Computed values

Formula; Space group; Case; Theory; Result
Na2Li8U11W2O44; P-1; -; r2SCAN shifted to the HSE06 gap with spin–orbit coupling; "refractive index n (λ → ∞) 2.04; optical dielectric constant 4.18; refractive index at 589 nm 2.11; long-wavelength Δn 0.052; birefringence at 589 nm 0.055; Abbe number 20"
Er6In2N; Fm-3m; on the lattice of La6In2N; r²SCAN; "electron spin polarization in an energy window around E_F -73.62 %; maximum site-projected spin moment 2.578 μ_B"